r²SCAN predicts that NiAu4Zn5 in P4/mmm has a Ni 3d partial density of states at the Fermi level per eV per Ni atom of 0.63, an Au 5d partial density of states at the Fermi level per eV per Au atom of 0.059 and a Zn 3d partial density of states at the Fermi level per eV per Zn atom of 0.006.

r²SCAN predicts that FeNi4Al5 in P4/mmm has a Fe 3d partial density of states at the Fermi level per eV per Fe atom of 0.80, a Ni 3d partial density of states at the Fermi level per eV per Ni atom of 0.43 and an Al 3p partial density of states at the Fermi level per eV per Al atom of 0.20.

r²SCAN predicts that CsCu4S3 in P4/mmm has a Cu 3d partial density of states at the Fermi level per eV per Cu atom of 0.46 and a S 3p partial density of states at the Fermi level per eV per S atom of 0.63.

r²SCAN gives MgVCoRu in F-43m a V 3d partial density of states at the Fermi level per eV per V atom of 0.26, a Co 3d partial density of states at the Fermi level per eV per Co atom of 0.22 and a Ru 4d partial density of states at the Fermi level per eV per Ru atom of 0.13.

r²SCAN predicts that CaNi2In in Pmma has a Ca 3d partial density of states at the Fermi level per eV per Ca atom of 0.26, a Ni 3d partial density of states at the Fermi level per eV per Ni atom of 0.85, an In 5s partial density of states at the Fermi level per eV per In atom of 0.058 and an In 5p partial density of states at the Fermi level per eV per In atom of 0.45.

r²SCAN gives ZrGa in Cmcm a Zr 4d partial density of states at the Fermi level per eV per Zr atom of 0.91, a Ga 4s partial density of states at the Fermi level per eV per Ga atom of 0.004 and a Ga 4p partial density of states at the Fermi level per eV per Ga atom of 0.13.

r²SCAN gives Ni3AlB in P63/mmc a Ni 3d partial density of states at the Fermi level per eV per Ni atom of 0.61, an Al 3p partial density of states at the Fermi level per eV per Al atom of 0.25 and a B 2p partial density of states at the Fermi level per eV per B atom of 0.32.

r2SCAN+rVV10 gives HfNb2Te2 in I4/mmm a Hf 5d partial density of states at the Fermi level per eV per Hf atom of 0.47, a Nb 4d partial density of states at the Fermi level per eV per Nb atom of 1.00, a Te 5s partial density of states at the Fermi level per eV per Te atom of 0.026 and a Te 5p partial density of states at the Fermi level per eV per Te atom of 0.16.

r²SCAN gives BaNiZn4 in Immm a Ba 5d partial density of states at the Fermi level per eV per Ba atom of 0.80, a Ni 3d partial density of states at the Fermi level per eV per Ni atom of 0.44 and a Zn 3d partial density of states at the Fermi level per eV per Zn atom of 0.006.

r²SCAN gives PrIrGe2 in Immm a Pr 5d partial density of states at the Fermi level per eV per Pr atom of 0.45, an Ir 5d partial density of states at the Fermi level per eV per Ir atom of 0.38, a Ge 4s partial density of states at the Fermi level per eV per Ge atom of 0.023 and a Ge 4p partial density of states at the Fermi level per eV per Ge atom of 0.23.

r²SCAN gives Ca2Ir4Ge3Sb in P-4m2 a Ca 3d partial density of states at the Fermi level per eV per Ca atom of 0.37, an Ir 5d partial density of states at the Fermi level per eV per Ir atom of 0.47, a Ge 4s partial density of states at the Fermi level per eV per Ge atom of 0.048, a Ge 4p partial density of states at the Fermi level per eV per Ge atom of 0.31, a Sb 5s partial density of states at the Fermi level per eV per Sb atom of 0.033 and a Sb 5p partial density of states at the Fermi level per eV per Sb atom of 0.47.

r²SCAN gives IrGaAl4 in I41/amd an Ir 5d partial density of states at the Fermi level per eV per Ir atom of 0.23, a Ga 4s partial density of states at the Fermi level per eV per Ga atom of 0.023, a Ga 4p partial density of states at the Fermi level per eV per Ga atom of 0.36 and an Al 3p partial density of states at the Fermi level per eV per Al atom of 0.24.

r²SCAN gives Sr3Si5 in P-62m a Sr 4d partial density of states at the Fermi level per eV per Sr atom of 0.43 and a Si 3p partial density of states at the Fermi level per eV per Si atom of 0.25.

r²SCAN predicts that VPt9Sn2 in P4/mmm has a V 3d partial density of states at the Fermi level per eV per V atom of 0.68, a Pt 5d partial density of states at the Fermi level per eV per Pt atom of 0.46, a Sn 5s partial density of states at the Fermi level per eV per Sn atom of 0.006 and a Sn 5p partial density of states at the Fermi level per eV per Sn atom of 0.11.

r²SCAN predicts that Ca3Pt7Zn2 in R-3m has a Ca 3d partial density of states at the Fermi level per eV per Ca atom of 0.21, a Pt 5d partial density of states at the Fermi level per eV per Pt atom of 0.49 and a Zn 3d partial density of states at the Fermi level per eV per Zn atom of 0.011.